DFT results

We ran r2SCAN+rVV10 on UBa2Na3S6 in C2/m and found that its net moment per formula unit is 0.00 μB.
When Au6Pd2Ru in Immm is calculated with GAM (remark: doubtful; another spin order may be lower), the net magnetic moment is 2.74 μB/formula unit.
We ran r2SCAN on silver tetraiodozincate in I-4 and found that its net moment per formula unit is 0.00 μB.
We ran r2SCAN+rVV10 on CsCl-type cesium bromide in Pm-3m and found that its total magnetic moment is 0.00 μB/formula unit.
When NiRh5Fe2 in I4/mmm is calculated with r2SCAN (remark: doubtful), the net moment is 0.00 μB/formula unit.
When Ga4CuMnSc2 in Amm2 is calculated with r2SCAN (remark: other calculations of this phase find no net moment), the total spin moment is 2.86 μB/formula unit.
We ran revTPSS on berthierite (FeSb2S4) and found that its total magnetic moment is 0.00 μB per formula unit.
When V2TiO7 in P21/m is calculated with r2SCAN+U, the magnetic moment is 0.00 μB per formula unit.